DFT results

## AuInSn (F-43m, cubic)
WC results
unit cell volume: 292.6 Å³
number of formula units Z: 4
volume per atom: 24.39 Å³

## K5HfO3N (P4/nmm, tetragonal)
r²SCAN results
unit cell volume: 553.4 Å³
number of formula units Z: 2

## MgCdSiGeO6 (R3)
MACE-MPA-0 (machine-learned potential) results
unit cell volume (hexagonal axes): 310.8 Å³
number of formula units Z: 3

## PtTiS4 (P3m1, trigonal)
r²SCAN+rVV10 results
unit cell volume: 118.3 Å³
number of atoms in the cell: 6

## CaSO4 (Pnma)
r²SCAN+rVV10 results
unit cell volume (24 atoms): 308.2 Å³
volume per atom: 12.84 Å³

## zinc zirconate (R-3, rhombohedral)
SevenNet-0 (machine-learned potential) results
unit cell volume (hexagonal axes, Z = 6): 364.0 Å³

## Sr5Ir6O18 (Im-3, cubic)
r²SCAN results
unit cell volume (58 atoms): 803.3 Å³

## CdSiBr6 (R-3, rhombohedral)
r²SCAN results
unit cell volume (hexagonal axes): 654.8 Å³
number of atoms in the cell: 24

## NdAsO3 (P21/m, monoclinic)
r²SCAN+rVV10 results
unit cell volume (Z = 2): 133.7 Å³

## TiAlC2 (P4/mmm, tetragonal)
GGA-PBEsol results
unit cell volume (4 atoms): 39.31 Å³

## dimanganese nitride (Pnnm, orthorhombic)
GGA-PBEsol results
unit cell volume: 55.62 Å³
number of formula units Z: 2

## Fe3NiSi2 (Amm2, orthorhombic)
PET-OMat-S (machine-learned potential) results
unit cell volume: 132.4 Å³
number of formula units Z: 2